r2SCAN run on Cu2AuZnAl (P21/m) finished: states at the Fermi level = 0.30 per eV per atom